formula, space group, theory, remark, result
ZrGe₂N₄, No. 160, PET-OMAD-S+D3(BJ) (machine-learned potential), -, unit cell volume (hexagonal axes) 465.9 Å³; number of atoms in the cell 42
Rb2HgPdF6, Fm-3m, r²SCAN, -, unit cell volume (Z = 4) 692.8 Å³; volume per atom 17.32 Å³
ZrHfGa4, P6/mmm, PBEsol, -, unit cell volume (6 atoms) 102.6 Å³; volume per atom 17.10 Å³
MgZnS₂, No. 33, HSE06, -, cell volume 341.3 Å³; number of formula units Z 4
VTiTaC₃, No. 107, PBEsol, -, conventional cell volume 119.3 Å³; number of formula units Z 2; volume per atom 9.939 Å³
NiAuIn, No. 74, PBEsol, -, volume of the conventional unit cell 215.6 Å³; number of formula units Z 4
LiYVO₄, No. 113, r2SCAN+U, -, unit cell volume (Z = 4) 309.7 Å³
GeSiO₄, No. 20, PBEsol, -, unit cell volume 349.2 Å³; number of formula units Z 4; volume per atom 14.55 Å³
A-site-ordered perovskite YMn₃Al₄O₁₂, -, r2SCAN+U, -, unit cell volume 369.2 Å³; number of formula units Z 2
Lu2IrNi3, R-3m, PBEsol, -, "unit cell volume (hexagonal axes, Z = 3) 267.0 Å³"
Cs₂HgCdF₆, No. 225, PBE0, -, conventional cell volume 756.0 Å³; number of formula units Z 4
HfZr₂TiSe₈, No. 10, rev-vdW-DF2, -, unit cell volume 289.4 Å³; number of formula units Z 1; volume per atom 24.12 Å³
Ti3IrTe8, R-3m, r2SCAN+rVV10, -, "volume of the unit cell (hexagonal axes, Z = 3) 990.7 Å³"
stillwellite-type BaBAsO₅, -, r²SCAN, -, cell volume V (24 atoms) 330.5 Å³
ScHf2N2, Immm, r²SCAN, -, volume of the conventional unit cell (Z = 2) 140.3 Å³; volume per atom 14.03 Å³
SnGeSiS₆, No. 2, r2SCAN+rVV10, -, unit cell volume 1246 Å³; number of atoms in the cell 54
Na₂Al₂P₂S, No. 12, PET-OMat-S (machine-learned potential), -, volume of the conventional unit cell (Z = 2) 306.4 Å³; volume per atom 21.89 Å³
NbVO₄, No. 19, r²SCAN, -, volume of the unit cell (Z = 4) 274.6 Å³
BaRaCaSO₆, No. 216, r2SCAN+D3(BJ), -, conventional cell volume (Z = 4) 524.8 Å³; volume per atom 13.12 Å³
FePd4Au, Pmmm, HSE06, -, cell volume 90.78 Å³; number of formula units Z 1; volume per atom 15.13 Å³
MgSnSi₂O₆, No. 15, HSE06, -, volume of the unit cell (Z = 4) 534.1 Å³
K, Im-3m, LDA, -, conventional cell volume (2 atoms) 128.1 Å³; volume per atom 64.04 Å³
Sn4S3Te, Cmmm, r²SCAN, -, cell volume V 422.9 Å³; number of formula units Z 2
Mg₂HfPb, No. 123, PBEsol, -, volume of the unit cell 85.66 Å³; number of atoms in the cell 4; volume per atom 21.41 Å³
ZrCuSiAs, No. 129, r²SCAN, -, cell volume V 129.4 Å³; number of atoms in the cell 8
Mn2O3, Fdd2, r2SCAN+rVV10, -, unit cell volume 390.0 Å³; number of formula units Z 8
Er₃Ni₂Ga₂Si₂, No. 38, r²SCAN, -, unit cell volume 313.6 Å³; number of formula units Z 2
LaAg2GaS4, I-4, MS-B86bl, -, unit cell volume (16 atoms) 409.1 Å³
GeSb₃, No. 166, MS0, doubtful: it relaxed to a cell whose proportions differ from the given one's by over 8%, "conventional cell volume (hexagonal axes, 24 atoms) 638.7 Å³"
VPtS₄, No. 164, rev-vdW-DF2, -, conventional cell volume (6 atoms) 108.4 Å³; volume per atom 18.07 Å³
CuAlBr₄, No. 112, r2SCAN+D4, -, unit-cell volume 340.0 Å³; number of formula units Z 2
Co₅Ni₂, No. 12, r²SCAN, -, unit-cell volume 149.3 Å³; number of atoms in the cell 14; volume per atom 10.66 Å³